Formula	Space group	Functional	Result
As1 Ba1 Mn1 Sb1	Imm2, no. 44	r2SCAN+rVV10	cell volume (16 atoms) 441.8 Å³
Al1 Bi2 In1	I-42d, no. 122	r²SCAN	unit cell volume 563.5 Å³; number of formula units Z 4
LuTa2Ru3	P4/mmm	LAK	unit cell volume (Z = 1) 103.2 Å³; volume per atom 17.20 Å³
WMo	Cmmm	WC	conventional cell volume (4 atoms) 62.40 Å³
Ge4 Si1 Sn1	Cm, no. 8	GGA-PBEsol	cell volume V (12 atoms) 288.9 Å³
Mo1 Ni1	P-6m2, no. 187	EAM (force field)	unit cell volume 28.53 Å³; number of atoms in the cell 2
ordered Mg0.4Zn0.6S	R3m, no. 160	PET-MAD-S 1.6 (machine-learned potential)	cell volume (hexagonal axes) 623.6 Å³; number of atoms in the cell 30
MgAl2O4 spinel	-	HSE	unit-cell volume 527.0 Å³; number of atoms in the cell 56
Ru2SeS3	R-3	r2SCAN+rVV10	volume of the conventional unit cell (hexagonal axes, 36 atoms) 558.4 Å³; volume per atom 15.51 Å³
B2 HfRu	-	MS2	volume of the conventional unit cell (Z = 1) 33.19 Å³; volume per atom 16.60 Å³
Cl1 I1 Sn1	P6_3mc, no. 186	r²SCAN	unit cell volume 220.4 Å³; number of atoms in the cell 6
Nb2AlC MAX phase	-	PET-OMat-S (machine-learned potential)	cell volume V (Z = 2) 118.6 Å³
3C-GaP	-	GGA-PBE	volume of the conventional unit cell 167.0 Å³; number of atoms in the cell 8; volume per atom 20.87 Å³
MgAl2H8	P-3m1	r2SCAN+rVV10	unit-cell volume (Z = 1) 134.1 Å³
Al4 As4 B3 N3	R3m, no. 160	r²SCAN	cell volume (hexagonal axes, 42 atoms) 565.1 Å³; volume per atom 13.45 Å³
O1 Zr2	P-3m1, no. 164	HSE	unit cell volume (Z = 1) 47.65 Å³